Calculated properties

Compound & Symmetry & Functional & Result \\
\hline
cubic Li$_{2}$AgPb & F$\bar{4}$3m & r²SCAN & volume of the conventional unit cell (Z = 4) 299.4 Å³; volume per atom 18.71 Å³ \\
cubic KSrIrH$_{6}$ & F$\bar{4}$3m & mBEEF & unit cell volume (Z = 4) 478.1 Å³ \\
cubic Nb$_{6}$TeSe & Pm$\bar{3}$ & r²SCAN & cell volume 141.1 Å³; number of formula units Z 1 \\
cubic KSrBi & F$\bar{4}$3m & rSCAN & unit-cell volume (12 atoms) 540.5 Å³; volume per atom 45.04 Å³ \\
monoclinic Tl$_{4}$CdHgSe$_{4}$ & P2/m & GGA-PBEsol & cell volume V 287.7 Å³; number of formula units Z 1 \\
trigonal pentavanadium octasulfide & P3m1 & r²SCAN & unit-cell volume (Z = 1) 225.9 Å³ \\
rhombohedral Co$_{3}$AuP$_{6}$ & R$\bar{3}$m & GGA-PBE & unit cell volume (hexagonal axes, 30 atoms) 419.4 Å³ \\
cubic TiMo$_{2}$Mn & F$\bar{4}$3m & r²SCAN & conventional cell volume (16 atoms) 228.9 Å³ \\
Ge4Se3S & Pmn21 & r2SCAN+rVV10 & volume of the conventional unit cell (16 atoms) 356.6 Å³ \\
CaCu5 & P6/mmm & r²SCAN & conventional cell volume 88.44 Å³; number of atoms in the cell 6 \\
trigonal Ba$_{2}$CaO$_{3}$ & P$\bar{3}$m1 & r²SCAN & unit-cell volume (Z = 1) 111.7 Å³; volume per atom 18.62 Å³ \\
tetragonal Sc$_{2}$O & I4$_{1}$/amd & GGA-PBEsol & unit cell volume (12 atoms) 181.2 Å³ \\
cubic K$_{2}$NaSmCl$_{6}$ & Fm$\bar{3}$m & PET-OMat-S (machine-learned potential) & unit-cell volume 1275 Å³; number of formula units Z 4 \\
CsSrAs & P4/nmm & r²SCAN & cell volume V 249.6 Å³; number of formula units Z 2 \\
Ba2FePbS6 & P4/mmm & GGA-PBEsol & unit cell volume 241.2 Å³; number of formula units Z 1 \\
Ti3TcRh2 & P4/mmm & r²SCAN & cell volume V (6 atoms) 88.38 Å³ \\
TlMg4AsSe4 & R3m & r2SCAN+rVV10 & unit cell volume (hexagonal axes, Z = 3) 810.9 Å³ \\
RbLiRuCl6 & P312 & r2SCAN+rVV10 & cell volume V (9 atoms) 248.3 Å³ \\
trigonal LiRhS$_{2}$ & P$\bar{3}$m1 & WC & volume of the unit cell 62.24 Å³; number of formula units Z 1; volume per atom 15.56 Å³ \\
monoclinic ScAs$_{3}$Se$_{4}$Te$_{2}$ & Cm & MACE-MPA-0+D3(BJ) (machine-learned potential) & unit cell volume (Z = 2) 512.0 Å³ \\
rhombohedral ZnGaAsS & R3m & r²SCAN & unit cell volume (hexagonal axes, 12 atoms) 255.2 Å³ \\
Fe2Rh2H & Cmce & r²SCAN & cell volume 224.8 Å³; number of atoms in the cell 20 \\
Y2Pt2Te5 & C2/m & r2SCAN+rVV10 & cell volume V 1031 Å³; number of atoms in the cell 36 \\
hexagonal ZrMoSi & P$\bar{6}$2m & r2SCAN+rVV10 & volume of the conventional unit cell 150.3 Å³; number of formula units Z 3 \\